Q: What does r²SCAN give for ZnZr₂As [Amm2]?
A: The formation energy is -0.84 eV/atom.

Task: estimate the LDA result for CuAuMn [I4mm] (remark: doubtful: it includes the strain energy of another functional's geometry).
Answer: formation energy 0.12 eV/atom

Q: What does r²SCAN give for Al₃CaSiN₅ [P2₁]?
A: The formation energy is -1.49 eV/atom.

Task: estimate the r²SCAN result for Nb2SnB3 [Immm].
Answer: formation energy -0.63 eV/atom